First-principles data

r²SCAN gives tetragonal CuScTi₂S₆ (I4₁/amd) a net magnetic moment of 0.00 μB per formula unit.
r2SCAN+rVV10 gives trigonal La₂Bi₃RhTe₉ (P31m) a magnetic moment per formula unit of 0.00 μB.